Calculations on Zr6C5O in C2/m (slab: large) with RPBE yield a DFT-RPBE adsorption energy E_ads of H of -0.15 eV. With AM05, we obtain for Pb in Fm-3m a compression modulus of 45 GPa. Measurements on it find a bulk modulus of 44.7 GPa (fcc, polycrystal). With DD-r2SCANH, we obtain for MgCd3Sn2O8 in Pm a calculated band-gap energy of 3.5 eV. Calculations on Cs3NaIrO4 in C2/c with DFT (r2SCAN) yield a density of states effective mass for electrons of 9.0 m0, a conduction-band effective DOS at 300 K of 6.8e+20 cm⁻³, an energy of the next same-spin conduction band above the lowest conduction band of 0.00 eV, a hole density-of-states effective mass of 15 m0, an effective valence band density of states (300 K) of 1.4e+21 cm⁻³ and a separation of the two highest valence bands in the VBM spin channel of 0.46 eV. With DFT (r2SCAN), we obtain for La3AgGa in Cmcm a logarithmic volume derivative of the magnetic moment of 1.66 and a K of 38.1 GPa. Calculations on half-Heusler DyNiBi (T = 300 K) with DFT (r2SCAN) yield a third-order force as a percentage of the second-order force for classical thermal displacements of 15, a % of heat-carrying phonon scattering from 4ph processes of 7 and a percentage of κ_lat carried by phonon coherences of 1. Calculations on Pb2Mn2CrO9 in P-1 with r2SCAN+U yield a Mn-projected spin moment magnitude from a calculation with spin-orbit coupling of 2.60 μ_B and a total spin magnetic moment with spin-orbit coupling of 5.99 μB per formula unit. With DFT (r2SCAN), we obtain for BaSrPt2Sn4 in Amm2 (remark: metallic, and in good metals electrons carry most of the heat) a Pugh's ductility index (B/G) of 2.60, a longitudinal wave speed c_L of 3.25 km/s, a transverse elastic wave velocity v_t of 1.64 km/s, an average sound speed v_avg of 1.84 km/s, a θ_D of 183 K and a theoretical minimum κ_L of 0.41 W/m·K. Calculations on Ti2Ir3Zn in P4/mmm with DFT (r2SCAN) yield a principal EFG component V_zz at the Ti site of 0.66 ×10²¹ V/m², a η of the EFG at Ti of 0.00, a Ti NQCC (absolute value) of 3.92 MHz, a Ti NQR frequency ν_NQR (highest line) of 0.840 MHz, a principal EFG component V_zz at the Zn site of -0.94 ×10²¹ V/m² and a η of the EFG at Zn of 0.00. With r2SCAN with HSE06 band edges, we obtain for a substitutional Ti impurity at the Nb site in CuNbS3 in Pnma (under the most favorable growth conditions for the defect) a defect formation energy at the valence band maximum (q = +1) of 0.84 eV, a defect formation energy at the valence band maximum (q = 0) of 0.75 eV and a defect formation energy at the valence band maximum (q = -1) of 0.79 eV. With DFT (r2SCAN), we obtain for NiPt9Cu2 in P4/mmm a nickel 3d density of states at the Fermi energy per eV per nickel atom of 1.27, a platinum 5d density of states at the Fermi energy per eV per platinum atom of 0.77 and a copper 3d density of states at the Fermi energy per eV per copper atom of 0.22. With hybrid DFT (HSE06), we obtain for CrI2F2 in Cmmm a calculated band-gap energy of 0.0 eV. With DFT (r2SCAN), we obtain for Hf2MoSb in P4/mmm a hafnium 5d density of states at the Fermi energy per eV per hafnium atom of 0.54, a molybdenum 4d density of states at the Fermi energy per eV per molybdenum atom of 0.64, an antimony 5s density of states at the Fermi energy per eV per antimony atom of 0.030 and an antimony 5p density of states at the Fermi energy per eV per antimony atom of 0.23. Calculations on the β-Ga2O3(100)/PtGe interface with r2SCAN with HSE06 band edges (remark: this method failed its lab check) yield an electron injection barrier of 0.80 eV and a hole injection barrier of 3.38 eV. With DFT (r2SCAN), we obtain for Li7TaO6 in R3 a mean phonon frequency ⟨ω⟩ for Li atoms of 442 cm^-1, a mean phonon frequency ⟨ω⟩ for Ta atoms of 172 cm^-1 and a mean phonon frequency ⟨ω⟩ for O atoms of 425 cm^-1. Calculations on Mg30ZnNiO32 in P4/mmm with r2SCAN+U yield a local magnetic moment on Ni of 1.69 μ_B.